## Mo2TaC2N [P-3m1], lattice fixed to that of Hf2TaC2N
PBE results
calculated bandgap energy: 0.0 eV

## thulium cobalt nickel boride TmCoNi3B4 [P21/m], nonmagnetic calculation
PBE results
density ρ: 8.44 g/cm3
DOS(EF): 0.56 per eV per atom